crystal & space group & functional & result \\
\hline
rock-salt ZrC & Fm$\bar{3}$m & vdW-DF2 & unit cell volume (8 atoms) 110.0 Å³ \\
tetragonal AgBi$_3$Te$_4$ & I4/mmm & r2SCAN+D3(BJ)-ATM & unit cell volume (16 atoms) 502.8 Å³ \\
hexagonal Na3P & P63/mmc & r²SCAN & unit cell volume (Z = 2) 184.6 Å³ \\
monoclinic CoNiAs$_4$ & P2/m & r²SCAN & unit cell volume (Z = 1) 95.04 Å³ \\
monoclinic GaAl$_3$N$_4$ & Cm & r²SCAN & unit cell volume 170.4 Å³; number of formula units Z 2 \\
orthorhombic Cs$_2$SnSbAs & Ima2 & r²SCAN & unit cell volume (Z = 4) 890.0 Å³ \\
rhombohedral Sn$_3$ZnSe$_4$ & R$\bar{3}$m & r²SCAN & unit cell volume (hexagonal axes) 601.4 Å³; number of formula units Z 3 \\
2H-NbS$_2$ & P6$_3$/mmc & HSE06+D3(BJ) & unit cell volume 106.0 Å³; number of atoms in the cell 6 \\
Sc3MgCo2 & R-3m & r²SCAN & unit cell volume (hexagonal axes) 1301 Å³; number of atoms in the cell 72 \\
triclinic Mn$_3$CoRu$_9$ & P1 & r²SCAN & unit cell volume (13 atoms) 174.7 Å³ \\
monoclinic HfTaNb$_7$ & Cm & PET-OMat-S (machine-learned potential) & unit cell volume 336.2 Å³; number of atoms in the cell 18 \\
monoclinic ZrSeTe & C2/m & rev-vdW-DF2 & unit cell volume (12 atoms) 334.4 Å³ \\
hexagonal CsHf$_2$TaS$_6$ & P6$_3$/mcm & r²SCAN & unit cell volume 576.8 Å³; number of formula units Z 2 \\
Bi2Se3 & P-421c & SevenNet-l3i5 (machine-learned potential) & unit cell volume (Z = 4) 705.7 Å³; volume per atom 35.29 Å³ \\
orthorhombic CoNi$_2$B$_3$ & Cmcm & r²SCAN & unit cell volume 187.4 Å³; number of atoms in the cell 24 \\
H2Cl2O5 & Cm & r2SCAN+D4 & unit cell volume (Z = 2) 247.5 Å³ \\
trigonal GaB$_3$N$_3$As & P3m1 & r²SCAN & unit cell volume (Z = 1) 73.67 Å³ \\
SiGa & I-4m2 & GGA-PBEsol & unit cell volume (4 atoms) 66.12 Å³ \\
monoclinic PSI & P2$_1$/c & HSE06+D3 & unit cell volume (Z = 4) 321.8 Å³; volume per atom 26.82 Å³ \\
tetragonal TaFe$_2$Pd & P4/mmm & r²SCAN & unit cell volume (Z = 1) 54.60 Å³; volume per atom 13.65 Å³ \\
AgCrSSe & R3m & GGA-PBE & unit cell volume (hexagonal axes, Z = 3) 225.1 Å³ \\
SnP & R-3m & r2SCAN+D3(BJ) & unit cell volume (hexagonal axes, Z = 6) 321.0 Å³ \\
BeAg2I4 & I-42m & GGA-PBEsol & unit cell volume 467.4 Å³; number of formula units Z 2 \\
BaGa4Al3 & P4/mmm & r2SCAN+SOC & unit cell volume 172.5 Å³; number of formula units Z 1; volume per atom 21.57 Å³ \\